First-principles data

[r2SCAN] Mg₂Pd₅Sn (Pbam): field gradient Vzz (Mg) = 0.35 ×10²¹ V/m², field gradient's asymmetry (Mg) = 0.96, quadrupole coupling size (Mg) = 1.71 MHz, highest NQR line (Mg) = 0.455 MHz, field gradient Vzz (Sn) = 6.71 ×10²¹ V/m², field gradient's asymmetry (Sn) = 0.53
[r2SCAN+rVV10] CsMnSbSe₃ (Cmc2₁): field gradient Vzz (Cs) = 6.39 ×10²¹ V/m², field gradient's asymmetry (Cs) = 0.26, quadrupole coupling size (Cs) = 0.530 MHz, highest NQR line (Cs) = 0.113 MHz, field gradient Vzz (Mn) = -3.01 ×10²¹ V/m², field gradient's asymmetry (Mn) = 0.02
[r2SCAN+U] InCr₂VO₆ (R3): field gradient Vzz (In) = 7.66 ×10²¹ V/m², field gradient's asymmetry (In) = 0.00, quadrupole coupling size (In) = 143 MHz, highest NQR line (In) = 23.8 MHz, field gradient Vzz (V) = 8.75 ×10²¹ V/m², field gradient's asymmetry (V) = 0.00
[r2SCAN] Au₅Si (P1): field gradient Vzz (Si) = 1.72 ×10²¹ V/m², field gradient's asymmetry (Si) = 0.60